Computed values

r2SCAN, quasi-harmonic to first order, at constant pressure, with the electrons' part, if any gives Mg2ZrO4 (C2/m) a C_P (r²SCAN, T = 300 K) of 131.6 J/(mol K).